{"compound": "K3Ta2AsS11", "space_group": "Cc", "method": "DFT (PBE)", "cell volume V [Å³]": 1821, "number of formula units Z": 4}
{"compound": "HgReO4", "space_group": "P-1", "method": "r2SCAN meta-GGA", "cell volume (Z = 2) [Å³]": 210.8}
{"compound": "TiPtSSe3", "space_group": "Pm", "method": "r2SCAN+D3(BJ)", "unit cell volume [Å³]": 125.6, "number of formula units Z": 1}
{"compound": "In2GaAlSe6", "space_group": "C2/c", "method": "DFT (PBEsol)", "volume of the unit cell [Å³]": 1026, "number of formula units Z": 4}
{"compound": "KCrS2", "space_group": "R-3m", "method": "r2SCAN+rVV10", "cell volume V (hexagonal axes, 12 atoms) [Å³]": 241.4, "volume per atom [Å³]": 20.12}
{"compound": "zinc-blende FeN", "method": "PET-OMat-S (machine-learned potential)", "volume of the unit cell (Z = 4) [Å³]": 75.41}
{"compound": "Ga2SeS", "space_group": "R3m", "method": "PBEsol+D3(BJ)", "cell volume V (hexagonal axes) [Å³]": 258.8, "number of formula units Z": 3, "volume per atom [Å³]": 21.57}
{"compound": "In5Sn", "space_group": "R32", "method": "DFT (PBEsol)", "unit-cell volume (hexagonal axes, 18 atoms) [Å³]": 465.7}
{"compound": "Al2TeSe", "space_group": "P-6m2", "method": "MACE-MPA-0+D3(BJ) (machine-learned potential)", "conventional cell volume [Å³]": 218.9, "number of formula units Z": 2}
{"compound": "TiFeCoSn", "space_group": "F-43m", "method": "MACE-MPA-0 (machine-learned potential)", "volume of the unit cell (16 atoms) [Å³]": 221.2}
{"compound": "TlHfSe2", "space_group": "R-3m", "method": "r2SCAN+rVV10", "cell volume V (hexagonal axes, Z = 3) [Å³]": 312.0}
{"compound": "NbV2Mo", "space_group": "P4/mmm", "method": "r2SCAN meta-GGA", "unit cell volume [Å³]": 59.90, "number of formula units Z": 1, "volume per atom [Å³]": 14.97}
{"compound": "TaMoS4", "space_group": "Pmmn", "method": "DFT-LDA", "cell volume (Z = 2) [Å³]": 209.5}
{"compound": "Ti2TaGe3", "space_group": "P2/c", "method": "DFT (PBEsol)", "volume of the conventional unit cell [Å³]": 195.0, "number of atoms in the cell": 12}
{"compound": "LaAlPAs", "space_group": "P3m1", "method": "DFT (PBEsol)", "volume of the conventional unit cell [Å³]": 111.7, "number of formula units Z": 1, "volume per atom [Å³]": 27.93}
{"compound": "TcCl3", "space_group": "R-3m", "method": "r2SCAN+rVV10", "unit cell volume (hexagonal axes) [Å³]": 1799, "number of formula units Z": 18, "volume per atom [Å³]": 24.98}